First-principles data

| Crystal | Space group | measured | Method | Remark | Result |
|---|---|---|---|---|---|
| triclinic CsAg₂TiCl₈ | P1̄, no. 2 | - | r²SCAN+rVV10 | - | theoretical minimum direct energy gap 0.12 eV |
| monoclinic CsCu₂NbTe₄ | C2, no. 5 | - | HSE06 | - | theoretical minimum direct energy gap 1.75 eV |
| orthorhombic CaHoCuS₃ | Cmcm, no. 63 | - | HSE06 | 4f levels left out | theoretical minimum direct energy gap 2.44 eV |
| monoclinic Li₃Ni₂RuO₆ | C2, no. 5 | - | r²SCAN+U | - | theoretical minimum direct energy gap 1.34 eV |
| Fr2RbNbTe4 | I-42m | - | HSE06 | - | theoretical minimum direct energy gap 1.88 eV; theoretical energy gap including spin-orbit interaction 1.72 eV; theoretical minimum vertical band gap in the presence of SOC 1.72 eV |
| KMgHF2 | P2/m | - | HSE06 | - | theoretical minimum direct energy gap 6.65 eV |
| ZnWO4 | F-43m | ZnWO4 (P2/c): density 7.87 g/cm³ | HSE06 | - | theoretical minimum direct energy gap 6.67 eV; theoretical energy gap including spin-orbit interaction 6.66 eV; crystal density 3.35 g/cm^3; energy above the convex hull of competing phases -31 meV atom⁻¹ |
| monoclinic Li₂SrUTe₄ | P2/m, no. 10 | - | HSE06 | - | theoretical minimum direct energy gap 1.73 eV |
| tetragonal Mg₃(AsO₄)₂ | I4̄, no. 82 | - | HSE06 | - | theoretical minimum direct energy gap 5.64 eV; theoretical energy gap including spin-orbit interaction 5.45 eV |
| tetragonal Mg₄Sb₂O | I4/mmm, no. 139 | - | HSE06 | - | theoretical minimum direct energy gap 1.40 eV; theoretical energy gap including spin-orbit interaction 0.68 eV; theoretical minimum vertical band gap in the presence of SOC 1.20 eV |
| monoclinic RbKBiNbO₆ | Pc, no. 7 | - | HSE06 | - | theoretical minimum direct energy gap 0.64 eV; theoretical energy gap including spin-orbit interaction 0.68 eV |
| trigonal Cs₂Sc₂TeSe₃ | P3m1, no. 156 | - | HSE06 | - | theoretical minimum direct energy gap 2.08 eV; theoretical energy gap including spin-orbit interaction 1.09 eV; theoretical minimum vertical band gap in the presence of SOC 1.81 eV |
| orthorhombic Rb₃IO₅ | Cmcm, no. 63 | - | r2SCAN | - | theoretical minimum direct energy gap 2.70 eV; theoretical energy gap including spin-orbit interaction 2.71 eV |
| orthorhombic LiAlW₂Si₃N₈ | Pmma, no. 51 | - | HSE06 | - | theoretical minimum direct energy gap 2.72 eV; theoretical energy gap including spin-orbit interaction 2.60 eV |
| orthorhombic YbF₃ | - | - | HSE06 | - | theoretical minimum direct energy gap 6.35 eV |
| monoclinic LiYAs₂O₇ | C2, no. 5 | - | r2SCAN | - | theoretical minimum direct energy gap 4.70 eV |